Q: What does EAM (force field) give for FeCo3Ni2 (Amm2)?
A: The unit cell volume (Z = 2) is 133.4 Å³.

Q: What does r2SCAN give for Cu3Au-type HfIr3?
A: The unit-cell volume (Z = 1) is 61.25 Å³ and the volume per atom is 15.31 Å³.